DFT results

Q: What does r²SCAN give for Hf2Nb3WN6 [Amm2, #38]?
A: The volume of the conventional unit cell is 260.5 Å³ and the number of formula units Z is 2.

Q: What does r²SCAN give for MnNiCuSi [F-43m]?
A: The volume of the conventional unit cell is 188.3 Å³, the number of formula units Z is 4 and the volume per atom is 11.77 Å³.

Q: What does r²SCAN+U give for Cu2FeAlO4 [P-3m1, #164]?
A: The volume of the conventional unit cell is 85.28 Å³ and the number of atoms in the cell is 8.

Q: What does GGA-PBEsol give for LiNbO3 [C2/m]?
A: The volume of the conventional unit cell is 237.9 Å³ and the number of atoms in the cell is 20.

Task: estimate the r²SCAN result for Zr4NS [I4_1md, #109].
Answer: volume of the conventional unit cell (Z = 4) 446.0 Å³

Task: estimate the MACE-MPA-0 (machine-learned potential) result for SrCuGa [P4/nmm, #129].
Answer: volume of the conventional unit cell (Z = 2) 147.5 Å³

Q: What does r²SCAN give for B-V2O5 [C2/c]?
A: The volume of the conventional unit cell is 285.2 Å³ and the number of atoms in the cell is 28.

Q: What does HSE give for MgHg3S4 [R3m, #160]?
A: The volume of the conventional unit cell (hexagonal axes) is 604.7 Å³ and the number of formula units Z is 3.

Q: What does r²SCAN+rVV10 give for SrHfO3 [Pnma]?
A: The volume of the conventional unit cell is 270.8 Å³ and the number of atoms in the cell is 20.

Q: What does r²SCAN+rVV10 give for Sc2(SeO3)(SeO4)(TeO3) [P2_1/c, #14]?
A: The volume of the conventional unit cell is 865.8 Å³ and the number of atoms in the cell is 60.

Task: estimate the GGA-PBEsol result for Cr3Ir [Pm-3n].
Answer: volume of the conventional unit cell 96.76 Å³, number of atoms in the cell 8 and volume per atom 12.10 Å³

Q: What does r²SCAN+D3(BJ) give for HfZrVTe2Se4 [P1]?
A: The volume of the conventional unit cell is 231.1 Å³, the number of atoms in the cell is 9 and the volume per atom is 25.68 Å³.

Q: What does GGA-PBEsol give for MoSi2 [P4/mmm]?
A: The volume of the conventional unit cell (3 atoms) is 48.64 Å³ and the volume per atom is 16.21 Å³.

Q: What does PBE+U give for CsYNiF6 [Imma, #74]?
A: The volume of the conventional unit cell is 677.9 Å³ and the number of formula units Z is 4.

Q: What does r²SCAN give for ZrTi2NiPd3As4 [Pm, #6]?
A: The volume of the conventional unit cell (Z = 1) is 182.9 Å³ and the volume per atom is 16.63 Å³.

Task: estimate the r²SCAN result for VMnCo3Al [P3m1, #156].
Answer: volume of the conventional unit cell 70.26 Å³ and number of formula units Z 1

Q: What does HSE give for RbPO3 [Cmc21]?
A: The volume of the conventional unit cell is 366.6 Å³ and the number of formula units Z is 4.

Task: estimate the MACE-MPA-0 (machine-learned potential) result for Rb2CsTcO4 [I-4, #82].
Answer: volume of the conventional unit cell (16 atoms) 375.5 Å³ and volume per atom 23.47 Å³

Task: estimate the r²SCAN+rVV10 result for AgHgBr3 [Cmc2_1, #36].
Answer: volume of the conventional unit cell (Z = 4) 582.2 Å³

Task: estimate the r²SCAN+D3(BJ)-ATM result for CaSiSe3 [Pm-3m].
Answer: volume of the conventional unit cell 115.4 Å³ and number of formula units Z 1

Q: What does MACE-MPA-0 (machine-learned potential) give for Mn3Co13 [Cmm2, #35]?
A: The volume of the conventional unit cell is 350.2 Å³, the number of formula units Z is 2 and the volume per atom is 10.94 Å³.

Task: estimate the MACE-MPA-0 (machine-learned potential) result for Cu2OS [P-4m2, #115].
Answer: volume of the conventional unit cell 55.79 Å³ and number of atoms in the cell 4

Q: What does GGA-PBEsol give for CaHgO2 [R-3m, #166]?
A: The volume of the conventional unit cell (hexagonal axes) is 205.9 Å³ and the number of formula units Z is 3.

Task: estimate the r²SCAN result for MgAl2O4 [P3m1, #156].
Answer: volume of the conventional unit cell (Z = 6) 397.3 Å³